First-principles data

compound, symmetry, system, theory, result
As₃S₆Sb, "Pc, #7", "gap: HSE06, wavelength: 589, thickness: 500", "an independent-particle absorption spectrum (r²SCAN+rVV10, shifted to HSE06's gap)", calculated energy of the absorption threshold above the fundamental gap 0.14 eV; real part of the complex refractive index at 589 nm 2.84; birefringence at 589 nm 0.305
BaNb2Te4, Pmm2, -, "an independent-particle absorption spectrum (r²SCAN+rVV10, shifted to G0W0's gap)", calculated energy of the absorption threshold above the fundamental gap 0.47 eV
Br₃CsIn, "Fm3̄m, #225", "gap: HSE06, wavelength: 589, thickness: 500", "an independent-particle absorption spectrum (r²SCAN+rVV10, shifted to HSE06's gap)", calculated energy of the absorption threshold above the fundamental gap 0.75 eV; spread of the absorption onset energy E_onset between polarisations 0.00 eV; α(589 nm) 36.17 per μm; theoretical maximum solar cell efficiency for a film 500 nm thick 13.1 %; real part of the complex refractive index at 589 nm 1.38; birefringence at 589 nm 0.000
α-AsF₆Na, -, "gap: HSE06, wavelength: 589, thickness: 500", "an independent-particle absorption spectrum (r²SCAN, shifted to HSE06's gap)", calculated energy of the absorption threshold above the fundamental gap 0.48 eV; spread of the absorption onset energy E_onset between polarisations 0.01 eV
BaSbO2Cl, Cmcm, -, "an independent-particle absorption spectrum (r²SCAN, shifted to HSE06's gap)", calculated energy of the absorption threshold above the fundamental gap 0.70 eV
KO₂Sb, "C2/c, #15", "gap: HSE06, wavelength: 589, thickness: 500", "an independent-particle absorption spectrum (r²SCAN, shifted to HSE06's gap)", calculated energy of the absorption threshold above the fundamental gap 0.60 eV; spread of the absorption onset energy E_onset between polarisations 0.76 eV; α(589 nm) 0.00 per μm; theoretical maximum solar cell efficiency for a film 500 nm thick 2.8 %; real part of the complex refractive index at 589 nm 2.02; birefringence at 589 nm 0.219
(NH4)3Si4H8Cl3, P2, "gap: HSE06, wavelength: 589, thickness: 500", "an independent-particle absorption spectrum (r²SCAN+rVV10, shifted to HSE06's gap)", calculated energy of the absorption threshold above the fundamental gap 0.07 eV; real part of the complex refractive index at 589 nm 1.89; birefringence at 589 nm 0.298
ordered K₀.₅Li₁.₅S, "P4/nmm, #129", "gap: HSE06, wavelength: 589, thickness: 500", "an independent-particle absorption spectrum (r²SCAN+rVV10, shifted to HSE06's gap)", calculated energy of the absorption threshold above the fundamental gap 0.20 eV; spread of the absorption onset energy E_onset between polarisations 0.10 eV; α(589 nm) 0.00 per μm; theoretical maximum solar cell efficiency for a film 500 nm thick 0.0 %; real part of the complex refractive index at 589 nm 1.97; birefringence at 589 nm 0.016
As₄Ca₃, "Fdd2, #43", "gap: G0W0, wavelength: 589, thickness: 500", "an independent-particle absorption spectrum (r²SCAN, shifted to G0W0's gap)", calculated energy of the absorption threshold above the fundamental gap 0.40 eV; real part of the complex refractive index at 589 nm 3.84; birefringence at 589 nm 1.120
As₂K₅N₉O₄, "P1, #1", "gap: HSE06, wavelength: 589, thickness: 500", "an independent-particle absorption spectrum (r²SCAN+rVV10, shifted to HSE06's gap)", calculated energy of the absorption threshold above the fundamental gap 0.07 eV; spread of the absorption onset energy E_onset between polarisations 0.11 eV; α(589 nm) 0.00 per μm; theoretical maximum solar cell efficiency for a film 500 nm thick 0.0 %; real part of the complex refractive index at 589 nm 1.78; birefringence at 589 nm 0.541